First-principles data

| Formula | Symmetry | Theory | Bulk modulus [GPa] |
|---|---|---|---|
| TiCo₂Be | Fm3̄m | r2SCAN meta-GGA | 209 |
| W₅Mo | Cmmm | r2SCAN meta-GGA | 312 |
| Mg₃HfTi₅O₃N₆ | C2/m | r2SCAN meta-GGA | 237 |
| BaPdAg₂In₄ | R3̄m | r2SCAN meta-GGA | 55 |